HfRu₂P₂ (I4/mmm, #139)
functional: DFT (PBEsol)
lowest optical phonon at the zone centre (negative if imaginary): 80.02 cm⁻¹

CaLaPd4Sn2 (P-6m2)
functional: DFT (r2SCAN)
unscreened plasma energy of free electrons: 5.36 eV
least unscreened plasma energy over polarisations: 4.22 eV
lowest plasmon: 11.41 eV
plasmonic quality −ε1/ε2 at 633 nm: 0.42
sunlight absorbed by an opaque piece: 41 %
daylight through a 10 nm film: 48 %

Ca2Au2In3Al (Cm)
functional: DFT (r2SCAN)
states at the Fermi level per eV per atom of its element (Ca 3d): 0.31
states at the Fermi level per eV per atom of its element (Au 5d): 0.047
states at the Fermi level per eV per atom of its element (In 5s): 0.039
states at the Fermi level per eV per atom of its element (In 5p): 0.29
states at the Fermi level per eV per atom of its element (Al 3p): 0.25

Na₃VO₄ (Pmn2₁, #31)
functional: hybrid DFT (HSE06)
calculated least direct gap: 5.82 eV

HfS (P6₃/mmc, #194)
functional: DFT (r2SCAN)
plasma frequency: 3.88 eV
rms Fermi velocity: 5.32 ×10⁵ m/s
resistivity times mean free path: 21.1 ×10⁻¹⁶ Ω m²
lowest plasma frequency: 3.88 eV
highest plasma frequency: 3.90 eV
resistivity times mean free path along best axis: 20.3 ×10⁻¹⁶ Ω m²

RbKZn2P2 (P-3m1)
functional: optB86b-vdW
lowest optical phonon at the zone centre (negative if imaginary): 58.92 cm⁻¹

Be₅Pt (F-43m, #216), -3.6% biaxial strain in the (001) plane
functional: MS2
energy relative to the unstrained cell: 35.97 meV/atom
mean in-plane stress, positive in tension: -19.02 GPa

Mn2Au3Al (P4mm)
functional: mBEEF
net moment: 1.44 μB/atom

NdEr₃S₆ (P2₁/m, #11)
functional: DFT (r2SCAN)
shear modulus: 38.4 GPa
Young's modulus: 99.4 GPa
Poisson ratio: 0.29
density: 6.01 g/cm³
hydrostatic bulk modulus: 79.4 GPa
universal anisotropy index: 0.24

Ta₅Rh₄Pd (P4/mmm, #123)
functional: DFT (r2SCAN)
interband ε2 (0.5 eV): 68
interband ε2 (0.75 eV): 33
interband ε2 (1 eV): 26
interband ε2 (1.25 eV): 22
interband ε2 (1.5 eV): 22
interband ε2 (2 eV): 24

Y₂Co₃Si₅ (C2/c, #15)
functional: DFT (r2SCAN)
elastic constant (C11): 281 GPa
elastic constant (C12): 112 GPa
elastic constant (C13): 69.4 GPa
elastic constant (C22): 252 GPa
elastic constant (C23): 89.9 GPa
elastic constant (C33): 258 GPa

Ca2Ru2Rh3B4 (Fmmm)
functional: DFT (r2SCAN)
nearest neighbours (Ru–B): 2.08 Å
nearest neighbours (Rh–B): 2.19 Å
nearest neighbours (Ca–B): 3.00 Å

AlN, silver replacing aluminum
functional: r²SCAN with HSE06 band edges
transition level above valence band (0/-1): 1.98 eV
transition level below conduction band (0/-1): 3.62 eV
transition level above valence band (-1/-2): 2.77 eV
transition level below conduction band (-1/-2): 2.83 eV

K₂TiNbO₆ (Fm-3m, #225)
functional: MACE-MPA-0 (machine-learned potential)
remark: without LO-TO splitting
top optical phonon: 773 cm-1

AgBi₃O₂(PO₄)₂ (P1, #1), mobile electrons
functional: r²SCAN with spin–orbit coupling
Seebeck coefficient at 600 K (doping 1e+18 per cm³): -689 μV/K
Seebeck coefficient at 600 K (doping 1e+19 per cm³): -490 μV/K
Seebeck coefficient at 600 K (doping 1e+20 per cm³): -294 μV/K
Seebeck coefficient at 600 K (doping 1e+21 per cm³): -112 μV/K

Mn₂Bi₃ (R-3c, #167)
functional: DFT (r2SCAN)
nearest neighbours (Mn–Bi): 2.80 Å